At the r2SCAN+rVV10 level, P4/mmm TiAl(110) on top of Pna21 ZnCl2(010) shows a shortest interfacial contact distance of 2.40 Å and a dipole potential step across the interface of -1.52 eV.

According to r2SCAN+rVV10, R3c BiFeO3(11-20) on top of Fd-3m Ge(110) has a shortest interfacial contact distance of 1.83 Å.

According to r2SCAN+rVV10, Pm-3m TiTc(100) on top of I41/amd HfSiO4(110) has a shortest interfacial contact distance of 2.09 Å and a dipole potential step across the interface of -0.02 eV.

At the r2SCAN+rVV10 level, P6/mmm SrPd5(10-10) on top of I-4 ZnAl2Se4(100) shows a shortest interfacial contact distance of 2.35 Å and a dipole potential step across the interface of -0.48 eV.

At the r2SCAN+rVV10 level, I4/m Nb21S8(110) on top of P-3m1 CaI2(0001) shows a shortest interfacial contact distance of 2.99 Å and a dipole potential step across the interface of 0.685 eV.

According to r2SCAN+rVV10, P6/mmm BaAg5(0001) on top of I4/mmm Sr4As2O(001) has a shortest interfacial contact distance of 2.72 Å and a dipole potential step across the interface of 1.86 eV.

According to r2SCAN+rVV10, Fm-3m LuS(100) on top of R-3m GeSb2Te4(0001) has a shortest interfacial contact distance of 3.05 Å.

At the r2SCAN+rVV10 level, P42/mnm RuO2(100) on top of Pbcn AlTaO4(010) shows a shortest interfacial contact distance of 1.81 Å and a dipole potential step across the interface of -0.0585 eV.

At the r2SCAN+rVV10 level, I4/mmm Gd2BiO2(001) on top of C2/c ZrMo2O8(001) shows a shortest interfacial contact distance of 2.25 Å and a dipole potential step across the interface of -1.25 eV.

According to r2SCAN+rVV10, P63/mmc Zn(0001) on top of P42/mnm TiO2(101) has a shortest interfacial contact distance of 2.05 Å and a dipole potential step across the interface of -0.26 eV.

According to r2SCAN+rVV10, Fm-3m Pb(110) on top of F-43m TiPtGe(110) has a shortest interfacial contact distance of 2.90 Å and a dipole potential step across the interface of -0.25 eV.

According to r2SCAN+rVV10, Imm2 Cu2GeTe3(010) on top of F-43m CdS(110) has a shortest interfacial contact distance of 2.25 Å and a dipole potential step across the interface of -0.51 eV.

According to r2SCAN+rVV10, P-6m2 WC(10-10) on top of I4/mmm Bi2O2Se(103) has a shortest interfacial contact distance of 1.40 Å.

According to r2SCAN+rVV10, C2/m Ti8Se3(001) on P-4m2 Ga2AsP(100) [zincblende (110)] has a shortest interfacial contact distance of 2.46 Å and a dipole potential step across the interface of -0.871 eV.

According to r2SCAN+rVV10, Fm-3m Cu(110) on Pnma GdScO3(100) has a shortest interfacial contact distance of 1.93 Å and a dipole potential step across the interface of 0.96 eV.

According to r2SCAN+rVV10, Fd-3m PrMg2(100) on top of I-4 InPS4(100) has a shortest interfacial contact distance of 2.46 Å and a dipole potential step across the interface of -1.52 eV.